We ran r2SCAN+rVV10 on CdClF in R-3m, #166 and found that its ΔEf is -1.98 eV per atom.

When Ba4SbTe2Cl in I4/mmm, #139 is calculated with SevenNet-l3i5 (machine-learned potential), the ΔEf is -1.73 eV per atom.

When KPrTe4 in P4/nbm is calculated with r2SCAN+rVV10, the ΔEf is -1.14 eV per atom.

We ran r²SCAN on TiNbSi in I4mm and found that its ΔEf is -0.46 eV per atom.

When Li2HfTeO6 in R3, #146 is calculated with r²SCAN, the ΔEf is -2.33 eV per atom.

When FeB-type thorium monosilicide is calculated with LDA, the ΔEf is -0.69 eV per atom. As measured, it has a formation enthalpy of -126 kJ/mol (298 K).

When MgSiF6 in R-3 is calculated with r²SCAN, the ΔEf is -3.61 eV per atom.

When Au8SF6 in R-3 is calculated with HSE06, the ΔEf is -0.41 eV per atom.

When RbK2GdV2O8 in P-3m1, #164 is calculated with r²SCAN, the ΔEf is -2.78 eV per atom.

We ran r²SCAN on LiC5 in C2/m, #12 and found that its ΔEf is -0.01 eV per atom.

We ran r²SCAN on Mn6CuGeN2 in P4/mmm and found that its ΔEf is -0.35 eV per atom.

When Ba2NiCoN2 in C2/m is calculated with r²SCAN, the ΔEf is -0.54 eV per atom.

We ran r²SCAN on ZrRu3Ga2 in P-3m1 and found that its ΔEf is -0.55 eV per atom.

We ran PBEsol on Nb2Rh2InSb in I-42d, #122 and found that its ΔEf is -0.42 eV per atom.

When LaCN2F in Cmcm, #63 is calculated with r²SCAN, the ΔEf is -1.96 eV per atom.

When Fe5Pt4 in I4/mmm, #139 is calculated with r²SCAN, the ΔEf is -0.25 eV per atom.

When mercury(II) chloride in Pnma, #62 is calculated with r²SCAN, the ΔEf is -0.80 eV per atom. Measurements on HgCl2 (Pnma) find a formation enthalpy of -224 kJ/mol (298 K).

We ran r²SCAN on cubic potassium hexahydridosilicate in Fm-3m, #225 and found that its ΔEf is -0.25 eV per atom.

When Lu2Te5O13 in P-1, #2 is calculated with r2SCAN+rVV10, the ΔEf is -1.90 eV per atom.

When Mn3TiTe4 in P-43m, #215 is calculated with r²SCAN, the ΔEf is -0.54 eV per atom.

We ran r²SCAN on Chevrel-phase LaMo6Se8 and found that its ΔEf is -0.89 eV per atom.

When CsGdO2 in R-3m is calculated with r²SCAN, the ΔEf is -2.81 eV per atom.

We ran PBEsol on TaNb3As4 in C2, #5 and found that its ΔEf is -0.72 eV per atom.

We ran r²SCAN on AgCdInS3 in Cm, #8 and found that its ΔEf is -0.64 eV per atom.